Computed values

AM05 predicts that MgRuO4 [No. 88] (remark: another spin order may be lower) has a total magnetic moment of 1.01 μB per formula unit. r²SCAN+U gives AgCo2F6 [P1] a magnetic moment of 1.00 μB per formula unit. HSE06 predicts that Sc2SeS2 [Immm] has a magnetic moment per formula unit of 0.00 μB. r²SCAN+U predicts that Na10Cu5Ti4GeO20 [No. 12] (remark: the magnetic order is undecided) has a total magnetic moment per formula unit of 5.00 μB. r²SCAN predicts that Hf3PdC [No. 63] has a total magnetic moment per formula unit of 0.00 μB. r²SCAN+U gives Na5Ca2Fe3(PO4)6 [No. 1] a magnetic moment per formula unit of 0.00 μB. LDA gives Sr4MnCuO6 [C2/m] (remark: another spin order may be lower) a magnetic moment of 4.00 μB/formula unit. r²SCAN gives Li5CuN2 [No. 191] a magnetic moment of 0.00 μB/formula unit.